DFT results

Compound & Symmetry & Functional & Distance to the next valence band [eV] \\
\hline
C$_{15}$H$_{11}$ClO$_{2}$ & P-1, no. 2 & r²SCAN+rVV10 & 0.05 \\
Sn$_{2}$GeSi & I-42d, no. 122 & DFT-r2SCAN & 0.00 \\
K$_{3}$SmTb$_{2}$Te$_{6}$ (potassium samarium terbium telluride) & C2/m, no. 12 & r²SCAN+rVV10 & 0.00 \\
Rb2NaAgSe2 & Ibam & r²SCAN+rVV10 & 0.01 \\